Q: What does r2SCAN give for a neutral vacant O site in NaSr₁₅Ir₈Ta₈O₄₈ (space group R3, no. 146)?
A: The total magnetic moment difference (cell with one vacancy minus perfect cell) is 0.88 Bohr magnetons.

Q: What does r2SCAN give for a neutral Ni vacancy in W3Ni4Pt2 (space group Immm)?
A: The total magnetic moment difference (cell with one vacancy minus perfect cell) is 0.00 Bohr magnetons.

Task: estimate the r2SCAN result for a neutral O vacancy in MnIrO4 (space group I41md).
Answer: total magnetic moment difference (cell with one vacancy minus perfect cell) 0.00 Bohr magnetons

Q: What does r2SCAN give for a neutral vacant O site in scheelite-type LuVO₄?
A: The total magnetic moment difference (cell with one vacancy minus perfect cell) is 2 Bohr magnetons.

Task: estimate the r2SCAN result for a neutral Pd vacancy in Pd2Cu3 (space group P4/mmm).
Answer: total magnetic moment difference (cell with one vacancy minus perfect cell) 0.00 Bohr magnetons

Q: What does r2SCAN+rVV10 give for a neutral vacant S site in wurtz-stannite Li₂CdSnS₄?
A: The total magnetic moment difference (cell with one vacancy minus perfect cell) is 0.00 Bohr magnetons.

Q: What does r2SCAN+rVV10 give for a neutral vacant Ag site in AgHg₃InTeS₄ (space group P1, no. 1)?
A: The total magnetic moment difference (cell with one vacancy minus perfect cell) is 0.00 Bohr magnetons.

Q: What does r2SCAN give for a neutral vacant In site in Zr₇RhIn₂ (space group P4/mmm, no. 123)?
A: The total magnetic moment difference (cell with one vacancy minus perfect cell) is 0.00 Bohr magnetons.